First-principles data

SiGeO4 in P1, -0.5% biaxial strain in the (100) plane
functional: r2SCAN
longest Ge bond length in the first coordination shell: 1.743 Å
ε_zz (z normal to the (100) plane): 0.095 %